DFT results

complex perovskite Nb2MgCa3O9 by r²SCAN → energy above the convex hull 0.0 meV atom⁻¹, cohesion energy 6.31 eV per atom, mass per unit volume 4.40 g cm⁻³
Na2Cu3(SeO3)4·4H2O (P21/c, no. 14) by r²SCAN → energy above the convex hull 0.0 meV atom⁻¹, cohesion energy 3.71 eV per atom, mass per unit volume 3.69 g cm⁻³
Mg2Ba2B2TeO10 (Cmce, no. 64) by r²SCAN → energy above the convex hull 0.0 meV atom⁻¹, cohesion energy 5.61 eV per atom, mass per unit volume 5.04 g cm⁻³, formation energy with SOC -2.635 eV per atom
BeRb2GeSe4 (Fddd, no. 70) by r²SCAN+rVV10 → energy above the convex hull 29 meV atom⁻¹, cohesion energy 3.53 eV per atom, mass per unit volume 3.98 g cm⁻³
PbRbIBr2 (P4/mbm, no. 127) by r²SCAN+rVV10 → energy above the convex hull 41 meV atom⁻¹, cohesion energy 2.98 eV per atom, mass per unit volume 4.78 g cm⁻³, formation energy with SOC -1.258 eV per atom
AlScSr2Se5 (Cmc21, no. 36) by r²SCAN+rVV10 → energy above the convex hull 7 meV atom⁻¹, cohesion energy 4.74 eV per atom, mass per unit volume 4.63 g cm⁻³
Cu2HfCl6 (C2/c) by r²SCAN+rVV10 → energy above the convex hull 61 meV atom⁻¹, cohesion energy 3.96 eV per atom, mass per unit volume 3.89 g cm⁻³, formation energy with SOC -1.424 eV per atom
La2NiRuO6 (R-3) by r²SCAN+U → energy above the convex hull 10 meV atom⁻¹, mass per unit volume 7.25 g cm⁻³
GdLi3As2 (P-3m1, no. 164) by r²SCAN → energy above the convex hull 0.0 meV atom⁻¹, cohesion energy 3.56 eV per atom, mass per unit volume 5.11 g cm⁻³
Y3In3USe8 (R-3m) by r²SCAN+rVV10 → energy above the convex hull 58 meV atom⁻¹, cohesion energy 4.73 eV per atom, mass per unit volume 5.49 g cm⁻³, formation energy with SOC -1.484 eV per atom
HoTb2PmN4 (P2/m, no. 10) by r²SCAN (remark: 4f levels left out) → energy above the convex hull 18 meV atom⁻¹, mass per unit volume 9.34 g cm⁻³
AgMn(PO4)2 (C2/m) by r²SCAN+U → energy above the convex hull 16 meV atom⁻¹, mass per unit volume 4.23 g cm⁻³
Ga2AgNaO4 (I-4, no. 82) by r²SCAN → energy above the convex hull 49 meV atom⁻¹, cohesion energy 4.32 eV per atom, mass per unit volume 5.24 g cm⁻³
CrKRb2F6 (I4/m, no. 87) by r²SCAN+U → energy above the convex hull 0.0 meV atom⁻¹, mass per unit volume 3.73 g cm⁻³
SnLa2O2Se3 (Pnma, no. 62) by r²SCAN → energy above the convex hull 0.0 meV atom⁻¹, cohesion energy 5.34 eV per atom, mass per unit volume 6.15 g cm⁻³, formation energy with SOC -2.293 eV per atom
MnNdSi (P4/nmm, no. 129) by r²SCAN → energy above the convex hull 0.0 meV atom⁻¹, mass per unit volume 6.00 g cm⁻³
sillimanite (Al2SiO5) by r²SCAN → energy above the convex hull 0.0 meV atom⁻¹, cohesion energy 6.46 eV per atom, mass per unit volume 3.24 g cm⁻³; vs lab value: density 3.23 g/cm³ (sillimanite, mineral specific gravity)
TiCuKSe3 (P21/m, no. 11) by r²SCAN → energy above the convex hull 6 meV atom⁻¹, cohesion energy 3.99 eV per atom, mass per unit volume 4.57 g cm⁻³
PbCa4Po5 (I4/mmm, no. 139) by r²SCAN+rVV10 → energy above the convex hull 8 meV atom⁻¹, cohesion energy 3.78 eV per atom, mass per unit volume 6.73 g cm⁻³, formation energy with SOC -1.245 eV per atom
ScCuBaSe3 (Cmcm, no. 63) by r²SCAN → energy above the convex hull 0.0 meV atom⁻¹, cohesion energy 4.66 eV per atom, mass per unit volume 5.53 g cm⁻³
PuRb2F7 (C2/c, no. 15) by r²SCAN → energy above the convex hull 5 meV atom⁻¹, cohesion energy 4.43 eV per atom, mass per unit volume 5.61 g cm⁻³, formation energy with SOC -3.376 eV per atom
SmGdO2Se (P3m1) by r²SCAN (remark: 4f levels left out) → energy above the convex hull 1 meV atom⁻¹, mass per unit volume 7.58 g cm⁻³, net magnetic moment excluding Sm 4f moments 0.00 μB per formula unit
AgHIBr (R3m, no. 160) by r²SCAN+rVV10 → energy above the convex hull 86 meV atom⁻¹, cohesion energy 2.29 eV per atom, mass per unit volume 4.39 g cm⁻³, formation energy with SOC -0.172 eV per atom
BaLiCsF4 (Cmcm, no. 63) by r²SCAN → energy above the convex hull 59 meV atom⁻¹, cohesion energy 4.58 eV per atom, mass per unit volume 4.93 g cm⁻³
Rb4Y3PaS8 (R-3m) by r²SCAN+rVV10 → energy above the convex hull 28 meV atom⁻¹, cohesion energy 5.04 eV per atom, mass per unit volume 4.20 g cm⁻³, formation energy with SOC -2.049 eV per atom
GaKCs2I4 (P2/m, no. 10) by r²SCAN+rVV10 → energy above the convex hull 99 meV atom⁻¹, cohesion energy 2.76 eV per atom, mass per unit volume 3.90 g cm⁻³, formation energy with SOC -1.333 eV per atom
beta-Bi5O7I by r²SCAN+rVV10 → energy above the convex hull 12 meV atom⁻¹, cohesion energy 3.93 eV per atom, mass per unit volume 8.76 g cm⁻³, formation energy with SOC -1.141 eV per atom
C12H10N2O5 (P-1, no. 2) by r²SCAN+rVV10 → energy above the convex hull 320 meV atom⁻¹, cohesion energy 5.08 eV per atom, mass per unit volume 1.60 g cm⁻³
WPuRbO6 (Imma, no. 74) by r²SCAN → energy above the convex hull 81 meV atom⁻¹, cohesion energy 5.80 eV per atom, mass per unit volume 6.64 g cm⁻³, formation energy with SOC -2.611 eV per atom
PaCsN2 (R-3m, no. 166) by r²SCAN → energy above the convex hull 0.0 meV atom⁻¹, cohesion energy 5.48 eV per atom, mass per unit volume 8.08 g cm⁻³, formation energy with SOC -1.340 eV per atom
DL-alanine (C3H7NO2) by r²SCAN+rVV10 → energy above the convex hull 75 meV atom⁻¹, cohesion energy 4.38 eV per atom, mass per unit volume 1.48 g cm⁻³
RuFeSr2O6 (Fm-3m, no. 225) by r²SCAN+U → energy above the convex hull 0.0 meV atom⁻¹, mass per unit volume 5.87 g cm⁻³